Simulation summary

With r2SCAN, we obtain for KCuZrF7 in Cmcm, No. 63 a volume of the unit cell of 1068 Å³ and a number of formula units Z of 8.